Sr6Co4O13 (C2/m)
functional: r2SCAN+U
incompressibility: 119 GPa